Calculated properties

compound & space group & case & theory & remark & result & measured \\
\hline
AgMg₂GaTe₄ & I4̄2m & Ag vacancy & r²SCAN+rVV10 with HSE06 band edges & further charges may be stable & zero phonon line (electron capture at charge 0) 1.94 eV & - \\
R-3m Sr3P2O8(0001) on P42/mnm TiO2(101) & - & - & r²SCAN+rVV10 & - & work of separation 0.57 J/m²; shortest distance across 2.67 Å; interface dipole -0.46 eV & - \\
hcp Gd & - & - & DFT-LDA & in its own antiferromagnetic order & net moment 0.00 μB/atom & saturation moment per atom 7.55 μB (0 K) \\
C20H8S2 & P21/c & - & r²SCAN+rVV10 & - & nearest neighbours (C–H) 1.08 Å; nearest neighbours (C–C) 1.38 Å; nearest neighbours (C–S) 1.77 Å & - \\
Ta₂MoN₃ & P6̄2c & - & PET-OMat-S (machine-learned potential) & without LO-TO splitting & top optical phonon 670 cm-1 & - \\
(101) ZnTiN₂ surface & I4̄2d & a half layer of N termination above Zn & r2SCAN meta-GGA & - & filled surface states above valence top 0.86 eV; empty surface states below conduction bottom 0.33 eV; tensile surface stress averaged over directions -1.0 N/m & - \\
Ti₆InBi & Amm2 & - & r2SCAN meta-GGA & - & largest spin moment within a sphere 1.04 μB & - \\
Cs2SnSe3 & C2/m & - & r²SCAN and r²SCAN+rVV10 & - & electronic permittivity 4.01; ionic permittivity 3.38; refractive index 2.00; birefringence 0.149; reflectance below the gap 0.112; electronic polarisability 28.2 Å³ per formula unit & - \\